DFT results

Within r²SCAN, VTiCN (Cm) is found to have a cell volume of 74.30 Å³, a number of atoms in the cell of 8 and a volume per atom of 9.288 Å³.

Within LDA, ScPO4 (Cmcm) is found to have a cell volume V (Z = 4) of 268.8 Å³.

Within PET-OMAD-S (machine-learned potential), CsCl-type LaIn (Pm-3m) is found to have a unit cell volume (2 atoms) of 58.56 Å³.

Within r²SCAN, MnFeNi4Rh2 (I4/mmm) is found to have a cell volume of 192.2 Å³, a number of formula units Z of 2 and a volume per atom of 12.01 Å³.

PdNi2AgIn2 (Cmmm) was studied in rMS-RPBEl, where its cell volume equals 214.6 Å³ and its number of atoms in the cell equals 12.

Within PBEsol, Li2BrClF8 (P-4) is found to have a cell volume (Z = 1) of 189.3 Å³.

Within EAM (force field), body-centered cubic Mo is found to have a volume of the conventional unit cell of 31.26 Å³ and a number of atoms in the cell of 2.

Within PBEsol, Li6B7C5 (P-62m) is found to have a cell volume V of 139.5 Å³ and a number of formula units Z of 1.

InAl3Sb2As2 (P1) was studied in HSE06, where its unit cell volume equals 436.8 Å³ and its number of formula units Z equals 2.

Within BLYP, ferberite (FeWO4) (P2/c) is found to have a volume of the unit cell of 139.7 Å³ and a number of atoms in the cell of 12.

Hf2Mn3Ga (R-3m) was studied in r²SCAN-L, where its conventional cell volume (hexagonal axes, 18 atoms) equals 259.3 Å³.

B2 ZrRu (Pm-3m) was studied in AM05, where its cell volume V (2 atoms) equals 33.66 Å³.